Simulation summary

NaLiRhF5 in C2/c; r²SCAN; energy above the hull (EAH) 15 meV per atom; E_coh 4.04 eV atom⁻¹; D_calc 3.84 g/cm³
MnFeTi2O6 in P1; r2SCAN+U; energy above the hull (EAH) 0.0 meV per atom; D_calc 4.66 g/cm³
C13H15N3O2 in P-1; r2SCAN+rVV10; energy above the hull (EAH) 184 meV per atom; E_coh 4.87 eV atom⁻¹; D_calc 1.44 g/cm³
LiAgCaI4 in Imma, orthorhombic; r2SCAN+rVV10; energy above the hull (EAH) 17 meV per atom; E_coh 3.07 eV atom⁻¹; D_calc 4.52 g/cm³; energy of formation including the spin-orbit interaction -1.225 eV atom⁻¹
Ca3P6O6N8 in P-3; r²SCAN; energy above the hull (EAH) 4 meV per atom; E_coh 5.28 eV atom⁻¹; D_calc 3.24 g/cm³
LiBe2AsH2 in P2_1/m, monoclinic; r²SCAN; energy above the hull (EAH) 2 meV per atom; E_coh 3.12 eV atom⁻¹; D_calc 2.25 g/cm³
PuSnO in P4/nmm, tetragonal; r²SCAN; energy above the hull (EAH) 0.0 meV per atom; E_coh 5.22 eV atom⁻¹; D_calc 9.96 g/cm³; energy of formation including the spin-orbit interaction -2.107 eV atom⁻¹
C12H16N4O6S in P21; r2SCAN+rVV10; energy above the hull (EAH) 217 meV per atom; E_coh 4.70 eV atom⁻¹; D_calc 1.69 g/cm³
CaGa2Se2S2 in Cccm, orthorhombic; r²SCAN; energy above the hull (EAH) 27 meV per atom; E_coh 3.90 eV atom⁻¹; D_calc 3.98 g/cm³
Y3NiTe in C2/m, monoclinic; r2SCAN+rVV10; energy above the hull (EAH) 35 meV per atom; E_coh 4.86 eV atom⁻¹; D_calc 5.86 g/cm³; energy of formation including the spin-orbit interaction -0.773 eV atom⁻¹
RhPS in Pca2_1, orthorhombic; r²SCAN; energy above the hull (EAH) 0.0 meV per atom; E_coh 4.80 eV atom⁻¹; D_calc 6.06 g/cm³; vs experimental value: RhPS (pyrite type): density 6.14 g/cm³ (298 K, X-ray density)
ZnIn2Se4 in Fd-3m, cubic; r2SCAN+rVV10; energy above the hull (EAH) 27 meV per atom; E_coh 3.25 eV atom⁻¹; D_calc 5.90 g/cm³; vs experimental value: ZnIn2Se4 (defect chalcopyrite, I-4): density 5.44 g/cm³
AuF4 in Fdd2, orthorhombic; r²SCAN; energy above the hull (EAH) 39 meV per atom; E_coh 2.37 eV atom⁻¹; D_calc 6.52 g/cm³; energy of formation including the spin-orbit interaction -1.028 eV atom⁻¹
Sc8PdGa2 in C2/m, monoclinic; r²SCAN; energy above the hull (EAH) 79 meV per atom; E_coh 4.22 eV atom⁻¹; D_calc 4.24 g/cm³
WFeSi in F-43m; r²SCAN; energy above the hull (EAH) 97 meV per atom; E_coh 5.93 eV atom⁻¹; D_calc 10.62 g/cm³; energy of formation including the spin-orbit interaction -0.145 eV atom⁻¹
N2O4 in P21/c; r2SCAN+rVV10; energy above the hull (EAH) 0.0 meV per atom; E_coh 3.73 eV atom⁻¹; D_calc 2.09 g/cm³; vs experimental value: N2O4 (solid, Im-3): density 1.979 g/cm³ (78 K)